Calculated properties

Q: What does r²SCAN give for glaserite-type Tl$_2$MoO$_4$?
A: The unit cell volume (Z = 2) is 276.6 Å³.